{"formula": "NiZn5", "sg": "P-62m", "xc": "DFT-r2SCAN", "number of electrons in occupied 3d states per Ni atom": 9.1, "normalized first moment of the occupied Ni 3d projected density of states about EF [eV]": -1.65, "number of electrons in occupied 3d states per Zn atom": 10, "normalized first moment of the occupied Zn 3d projected density of states about EF [eV]": -7.82}
{"formula": "BaGaSn", "sg": "P-6m2", "xc": "DFT-r2SCAN", "number of electrons in occupied 5p states per Ba atom": 6.0, "normalized first moment of the occupied Ba 5p projected density of states about EF [eV]": -14.01, "number of electrons in occupied 4s states per Ga atom": 1.2, "normalized first moment of the occupied Ga 4s projected density of states about EF [eV]": -6.92, "number of electrons in occupied 4p states per Ga atom": 2.6, "normalized first moment of the occupied Ga 4p projected density of states about EF [eV]": -2.77}
{"formula": "Sc3Rh2PdSn3", "sg": "P-62m", "xc": "DFT-r2SCAN", "number of electrons in occupied 3d states per Sc atom": 1.8, "normalized first moment of the occupied Sc 3d projected density of states about EF [eV]": -2.13, "number of electrons in occupied 4d states per Rh atom": 8.5, "normalized first moment of the occupied Rh 4d projected density of states about EF [eV]": -2.41, "number of electrons in occupied 4d states per Pd atom": 9.3, "normalized first moment of the occupied Pd 4d projected density of states about EF [eV]": -4.03}
{"formula": "La4CoAu2", "sg": "C2/m", "xc": "DFT-r2SCAN", "number of electrons in occupied 5d states per Au atom": 9.5, "normalized first moment of the occupied Au 5d projected density of states about EF [eV]": -4.98}
{"formula": "Ba3Sr4", "sg": "C2/m", "xc": "DFT-r2SCAN", "number of electrons in occupied 5p states per Ba atom": 6.0, "normalized first moment of the occupied Ba 5p projected density of states about EF [eV]": -14.78}
{"formula": "Ba3La2UAs6", "sg": "C2/m", "xc": "r2SCAN+rVV10", "number of electrons in occupied 5f states per U atom": 2.7, "barycentre of the filled part of the U 5f band referenced to the valence band edge Ev [eV]": -0.60, "number of electrons in occupied 4s states per As atom": 1.6, "barycentre of the filled part of the As 4s band referenced to the valence band edge Ev [eV]": -9.15, "number of electrons in occupied 4p states per As atom": 4.1, "barycentre of the filled part of the As 4p band referenced to the valence band edge Ev [eV]": -1.19}
{"formula": "RbGaAl2I8", "sg": "P-3", "xc": "r2SCAN+rVV10", "number of electrons in occupied 5p states per I atom": 5.3, "barycentre of the filled part of the I 5p band referenced to the valence band edge Ev [eV]": -1.98}
{"formula": "AgTe2Cl", "sg": "P2_1/c", "xc": "r2SCAN+rVV10", "number of electrons in occupied 3p states per Cl atom": 5.6, "barycentre of the filled part of the Cl 3p band referenced to the valence band edge Ev [eV]": -2.79}
{"formula": "Cs6AgBr5", "sg": "C2/m", "xc": "r2SCAN+rVV10", "number of electrons in occupied 5p states per Cs atom": 6.0, "barycentre of the filled part of the Cs 5p band referenced to the valence band edge Ev [eV]": -8.46, "number of electrons in occupied 4d states per Ag atom": 10, "barycentre of the filled part of the Ag 4d band referenced to the valence band edge Ev [eV]": -2.69, "number of electrons in occupied 4p states per Br atom": 5.8, "barycentre of the filled part of the Br 4p band referenced to the valence band edge Ev [eV]": -2.47}
{"formula": "Sc4Se5S", "sg": "C2/m", "xc": "DFT-r2SCAN", "number of electrons in occupied 3d states per Sc atom": 1.6, "number of electrons in occupied 4p states per Se atom": 4.7, "normalized first moment of the occupied Se 4p projected density of states about EF [eV]": -2.30, "number of electrons in occupied 3p states per S atom": 4.9, "normalized first moment of the occupied S 3p projected density of states about EF [eV]": -4.09}
{"formula": "FrGa3I8", "sg": "C2/m", "xc": "r2SCAN+rVV10", "number of electrons in occupied 4s states per Ga atom": 1.4, "barycentre of the filled part of the Ga 4s band referenced to the valence band edge Ev [eV]": -5.43, "number of electrons in occupied 4p states per Ga atom": 1.6, "number of electrons in occupied 5p states per I atom": 5.2, "barycentre of the filled part of the I 5p band referenced to the valence band edge Ev [eV]": -1.91}
{"formula": "RbLaMgCl6", "sg": "P-31c", "xc": "r2SCAN+rVV10", "number of electrons in occupied 4p states per Rb atom": 6.0, "barycentre of the filled part of the Rb 4p band referenced to the valence band edge Ev [eV]": -7.92, "number of electrons in occupied 5d states per La atom": 1.5, "number of electrons in occupied 4f states per La atom": 0.2, "barycentre of the filled part of the La 4f band referenced to the valence band edge Ev [eV]": -0.47, "number of electrons in occupied 3p states per Cl atom": 5.6}
{"formula": "C6H4CdN6O8Pb2", "sg": "C2/c", "xc": "r2SCAN+rVV10", "number of electrons in occupied 2p states per C atom": 1.8, "barycentre of the filled part of the C 2p band referenced to the valence band edge Ev [eV]": -6.87, "number of electrons in occupied 2p states per O atom": 4.8, "barycentre of the filled part of the O 2p band referenced to the valence band edge Ev [eV]": -3.18, "number of electrons in occupied 2p states per N atom": 3.9, "barycentre of the filled part of the N 2p band referenced to the valence band edge Ev [eV]": -4.84}
{"formula": "NH4La(C2O4)(SO4)·H2O", "sg": "P2_1/c", "xc": "r2SCAN+rVV10", "number of electrons in occupied 2p states per N atom": 4.2, "barycentre of the filled part of the N 2p band referenced to the valence band edge Ev [eV]": -7.06, "number of electrons in occupied 1s states per H atom": 0.4, "barycentre of the filled part of the H 1s band referenced to the valence band edge Ev [eV]": -7.18, "number of electrons in occupied 5d states per La atom": 1.1, "barycentre of the filled part of the La 5d band referenced to the valence band edge Ev [eV]": -3.92}
{"formula": "Mg2Co3Ga4", "sg": "Fmmm", "xc": "DFT-r2SCAN", "number of electrons in occupied 3d states per Co atom": 7.8, "normalized first moment of the occupied Co 3d projected density of states about EF [eV]": -2.64, "number of electrons in occupied 4s states per Ga atom": 1.2, "normalized first moment of the occupied Ga 4s projected density of states about EF [eV]": -6.78, "number of electrons in occupied 4p states per Ga atom": 2.5, "normalized first moment of the occupied Ga 4p projected density of states about EF [eV]": -3.94}
{"formula": "ThRh4B4", "sg": "P42/nmc", "xc": "DFT-r2SCAN", "number of electrons in occupied 6d states per Th atom": 2.5, "normalized first moment of the occupied Th 6d projected density of states about EF [eV]": -3.81, "number of electrons in occupied 5f states per Th atom": 0.6, "normalized first moment of the occupied Th 5f projected density of states about EF [eV]": -2.75, "number of electrons in occupied 4d states per Rh atom": 8.1, "normalized first moment of the occupied Rh 4d projected density of states about EF [eV]": -3.53}